First-principles data

With r2SCAN, we obtain for Au7Bi2 [R-3m] a unscreened plasma energy of free electrons of 2.58 eV, a least unscreened plasma energy over polarisations of 2.48 eV, a lowest plasmon of 10.69 eV, a plasmonic quality −ε1/ε2 at 633 nm of 0.36, a sunlight absorbed by an opaque piece of 38 % and a daylight through a 10 nm film of 22 %.